Formula; Space group; Method; Unit cell volume (Z = 2) [Å³]; Volume per atom [Å³]
Ca3Hf2ZrN6; C2/m; DFT-r2SCAN; 314.1; 13.09